First-principles data

| crystal | symmetry | case | functional | result | measured |
|---|---|---|---|---|---|
| Ti2Nb5Mo | I4/mmm | Ta substituting for Nb (14-fold site), 1 in 20 | r2SCAN | lattice constant a 4.615 angstrom; unit-cell edge length c 13.09 angstrom; average bond length at the dopant site (14 nearest neighbors) 3.016 angstrom; lattice volume change on a per-atom basis 0.019 % | - |
| Br<sub>4</sub>C<sub>6</sub>O<sub>6</sub>Ru<sub>2</sub> | C2/m | - | HSE06+D3 | lattice constant a 10.80 angstrom; cell parameter along the b axis 7.491 angstrom; unit-cell edge length c 9.443 angstrom; mass density 3.135 g cm⁻³; average nearest-neighbor distance 1.537 angstrom; β (conventional cell) 107.0 degrees | - |
| silica (SiO<sub>2</sub>) | Ibam | - | r2SCAN | lattice constant a 4.849 angstrom; cell parameter along the b axis 10.77 angstrom; unit-cell edge length c 8.929 angstrom; mass density 2.568 g cm⁻³; average nearest-neighbor distance 1.609 angstrom | SiO2 (phase not stated): density = 2.65 g/cm³ (crystalline) |
| GdRh | Pm-3m | - | PBEsol | lattice constant a 3.406 angstrom | a = 3.442 Å (CsCl type) |
| zinc sulphide (ZnS) | P3m1 | biaxial ε<sub>∥</sub> = +1%, (11-20) plane | r2SCAN | lattice constant a 3.832 angstrom; unit-cell edge length c 31.44 angstrom; mass density 4.083 g cm⁻³; average nearest-neighbor distance 2.340 angstrom; shortest S–neighbor distance in the first coordination shell 2.339 angstrom; maximum first-shell bond length around sulfur 2.351 angstrom | unstrained ZnS (phase not stated): density = 4.04 g/cm³ |
| CaIrSn | P31m | In substituting for Sn, 1 in 9 | r2SCAN | lattice constant a 7.207 angstrom; unit-cell edge length c 4.287 angstrom; average bond length at the dopant site (12 nearest neighbors) 3.121 angstrom; lattice volume change on a per-atom basis 0.143 % | - |
| Cd<sub>3</sub>Hg<sub>2</sub>Te<sub>7</sub>Zn<sub>2</sub> | R3m | - | r2SCAN | lattice constant a 4.548 angstrom; unit-cell edge length c 78.28 angstrom; mass density 6.262 g cm⁻³; average nearest-neighbor distance 2.763 angstrom | - |
| Al<sub>2</sub>As<sub>5</sub>In<sub>4</sub>P | P3m1 | - | r2SCAN | lattice constant a 4.180 angstrom; unit-cell edge length c 20.67 angstrom; mass density 4.878 g cm⁻³; average nearest-neighbor distance 2.524 angstrom | - |